First-principles data

formula & space group & functional & remark & result \\
\hline
Hf2CN & P4/mmm & PET-OMAD-S (machine-learned potential) & without LO-TO splitting & highest-frequency Γ mode without LO–TO splitting 564 1/cm \\
AuCu3-type YIn$_{3}$ & Pm$\bar{3}$m, no. 221 & r2SCAN & - & hyperbolic window width ΔE 0.00 eV; L* colour parameter 88; plasma energy (minimum over polarisation directions) 6.44 eV \\